Computed values

Compound; Symmetry; Functional; Result
Mn3WO6; R-3; r2SCAN+U; "conventional cell volume (hexagonal axes) 719.4 Å³; number of atoms in the cell 60; volume per atom 11.99 Å³"
TiTa3; Cmmm; PBE; cell volume V (Z = 2) 143.6 Å³
Y3InAlN5; Imm2; PBEsol; "unit cell volume 259.5 Å³; number of formula units Z 2"
CoPtSi2; Pmc21; AM05; cell volume (Z = 2) 103.7 Å³
BiPtSe; P213; PBEsol; "cell volume 267.7 Å³; number of atoms in the cell 12"
La2AgAu; Pmn21; r²SCAN; "unit cell volume 224.5 Å³; number of formula units Z 2"
Si(TeO3)2; P21; r2SCAN+rVV10; "volume of the unit cell (18 atoms) 227.9 Å³; volume per atom 12.66 Å³"
FeO2; I-42d; r2SCAN+U; "conventional cell volume 176.3 Å³; number of formula units Z 4; volume per atom 14.69 Å³"
Ta2Nb4Al7; R-3m; SevenNet-l3i5 (machine-learned potential); "unit cell volume (hexagonal axes) 644.9 Å³; number of atoms in the cell 39"
MgBe2O3; Cc; r²SCAN; "unit cell volume 198.7 Å³; number of atoms in the cell 24"
RbAl(SeO4)2; P-3m1; r²SCAN; "conventional cell volume (12 atoms) 191.3 Å³; volume per atom 15.94 Å³"
BaLa2Cu2N3; I4/mmm; r²SCAN; "unit-cell volume (16 atoms) 293.3 Å³; volume per atom 18.33 Å³"
CoNiPd4; Amm2; PBEsol; "conventional cell volume 160.8 Å³; number of atoms in the cell 12"
Zr3MoPt2; P4/mmm; PET-OMat-S (machine-learned potential); "unit cell volume 112.2 Å³; number of formula units Z 1"
CaNiS2; Cmcm; HSEsol; volume of the unit cell (16 atoms) 311.5 Å³
AlB2-type TaB2; P6/mmm; LAK; "unit cell volume 27.81 Å³; number of formula units Z 1"
U3Pt3Sn4; I-43d; PBE; "unit cell volume 924.8 Å³; number of atoms in the cell 40; volume per atom 23.12 Å³"
Hf4PtAg; P4/mmm; HISS; "unit cell volume 120.7 Å³; number of atoms in the cell 6"
CaSnSe2F; P4/nmm; r2SCAN+rVV10; "unit-cell volume (Z = 2) 222.2 Å³; volume per atom 22.22 Å³"
petedunnite (CaZnSi2O6); C2/c; r²SCAN; "unit-cell volume 444.0 Å³; number of formula units Z 4; volume per atom 11.10 Å³"
Ta3Mn2Co5B5; Pmmn; PBE; "unit cell volume 306.0 Å³; number of formula units Z 2"
MoReS4; Pmma; vdW-DF2; "unit cell volume 244.9 Å³; number of formula units Z 2"
LaMg2Pt3; P6/mmm; r²SCAN; "cell volume V (Z = 1) 114.7 Å³; volume per atom 19.12 Å³"
VAu7; Fm-3m; PBEsol; "cell volume (Z = 4) 537.8 Å³; volume per atom 16.81 Å³"